Simulation summary

Formula; Space group; Method; Lattice thermal conductivity along a at 300 K by the Boltzmann equation in r2SCAN [W/(m K)]; Lattice thermal conductivity along b at 300 K by the Boltzmann equation in r2SCAN [W/(m K)]; Lattice thermal conductivity along c at 300 K by the Boltzmann equation in r2SCAN [W/(m K)]; Free path beyond which half of the heat is carried at 300 K by the Boltzmann equation in r2SCAN [nm]; Mean lattice thermal conductivity with one isotope of each element at 300 K by the Boltzmann equation in r2SCAN [W/(m K)]; Share of the heat-carrying phonons' scattering that is by four-phonon collisions at 300 K by the Boltzmann equation in r2SCAN [%]; measured
Ag2In2SeS3; C2; DFT (r2SCAN); 0.77; 0.69; 0.86; 18.9; 0.81; 32.2; -
ZrNF (zirconium nitride fluoride); P21/c; DFT (r2SCAN); 4.59; 7.47; 9.11; 9.3; 7.13; 6.9; -
Sr5Bi2O2; P4/mmm; r²SCAN+rVV10; 2.61; 2.61; 2.18; 10.8; 2.47; 8.5; -
InGaO3 II; -; DFT (r2SCAN); 23.97; 23.97; 22.07; 107.4; 23.44; 3.6; -
Ga3AlO6; R-3; DFT (r2SCAN); 11.45; 11.45; 14.73; 83.6; 12.62; 4.3; -
vysotskite (palladium(II) sulfide); -; DFT (r2SCAN); 23.61; 23.61; 18.15; 151.0; 23.87; 14.0; -
Ru2TiSi; Fm-3m; DFT (r2SCAN); 33.27; 33.27; 33.27; 30.3; 41.75; 5.0; -
chalcopyrite silver aluminum diselenide; I-42d; r²SCAN+rVV10; 0.76; 0.76; 0.62; 4.3; 0.72; 36.9; -
Ga4As3P; P-43m; DFT (r2SCAN); 38.24; 38.24; 38.24; 351.8; 38.97; 8.9; -
CaLa2S4 (calcium lanthanum sulphide); I-42d; r²SCAN+rVV10; 2.10; 2.10; 1.80; 23.5; 2.01; 6.4; "CaLa2S4 (cubic Th3P4 type, I-43d): thermal conductivity = 1.68 W/(m K) (ceramic); CaLa2S4 (cubic, I-43d): thermal conductivity = 1.7 W/(m K) (300 K)"